Simulation summary

formula	space group	case	functional	remark	result
SrZr0.5Hf0.5O3/strontium stannate, (001) orientation, at the in-plane lattice constant of SrSnO3	-	-	a dielectric-dependent hybrid + SOC	this method failed a lab check: barrier for electrons	CBM of SrSnO3 relative to SrZr0.5Hf0.5O3 -1.963 eV
ZrNi9Zn2	P4/mmm	-	r2SCAN meta-GGA	-	CIE 1976 lightness 84; a* coordinate in CIELAB color space 1; b* coordinate in CIELAB colour space 9; metric chroma C*ab 9
C4H5ON2Br	P-1	-	r2SCAN+rVV10	-	average QTAIM atomic volume of C 8.4 Å^3; average QTAIM atomic volume of H 5.2 Å^3; average QTAIM atomic volume of O 13.7 Å^3; average QTAIM atomic volume of N 15.1 Å^3; average QTAIM atomic volume of Br 35.0 Å^3
VTl3Br6	P21/c	-	r2SCAN+U+rVV10	-	heat of formation -1.0 eV atom⁻¹
CuInZrTe3	Pnma	-	r2SCAN+rVV10	-	average QTAIM atomic volume of Cu 15.0 Å^3; average QTAIM atomic volume of In 27.0 Å^3; average QTAIM atomic volume of Zr 15.1 Å^3; average QTAIM atomic volume of Te 36.9 Å^3
AlTaHfC	P63mc	-	r2SCAN meta-GGA	-	ρ 10.84 g/cm3; energy relative to competing phases 27 meV atom⁻¹; cohesive energy 7.08 eV atom⁻¹; electronic density of states at the Fermi level N(EF) 0.29 per eV per atom
CaSrSi	F-43m	-	OFR2	-	electron effective mass 0.48 m_e
ZnO2	Pa-3	(100) surface	r2SCAN meta-GGA	-	γ_surf 0.8 J/m2
P63/mmc manganese antimonide (10-11) on a P-3m1 CaZn2P2 (0001) substrate	-	-	r2SCAN+rVV10	-	d_min (film–substrate) 2.37 Å; interface dipole -0.63 eV
C27H29NO6S	P1	-	r2SCAN+rVV10	-	volume per atom 9 A^3/atom
IrCuGeS4	Imma	neutral vacancy on the Ge sublattice, 28-atom cell, chemical potentials of the pure elements	DFT (PBEsol)	-	ΔEf 3.4 eV
chalcopyrite CdGeP2	I-42d	-	r2SCAN meta-GGA	-	n(Cd 4d) per atom summed over filled states 10; centre of gravity of the occupied Cd 4d states with respect to the top of the valence band -8.45 eV; n(Ge 4s) per atom summed over filled states 1.3; centre of gravity of the occupied Ge 4s states with respect to the top of the valence band -9.98 eV; n(Ge 4p) per atom summed over filled states 2.4; n(P 3p) per atom summed over filled states 4.0
argutite (GeO2)	-	complex formed by a Sb substitutional on Ge and a vacancy on the Ge sublattice	r2SCAN meta-GGA	-	metastable (−1/−2) defect level above the top of the valence band 0.63 eV
InNaTeS	Cc	-	r2SCAN + SOC	-	r2SCAN+SOC band gap 1.99 eV
MnPd6Pt5	Cmmm	-	r2SCAN meta-GGA	-	calculated electronic band gap 0.0 eV
Cu6Hg3As4S12	R3	As on Cu's site, site 9b at 0.03 0.6 0	r2SCAN with HSE06 band edges	further charges may be stable	zero-phonon transition energy for electron capture by the q = +1 defect 0.86 eV; relaxation energy for electron capture in charge state +1 0.61 eV; mean phonon energy of the q → q − 1 electron-capture transition with q = +1 12 meV; lower bound on the electron–phonon coupling strength (Huang–Rhys S) for electron capture at defect charge +1 49.5; classical electron capture barrier for charge state +1 0.03 eV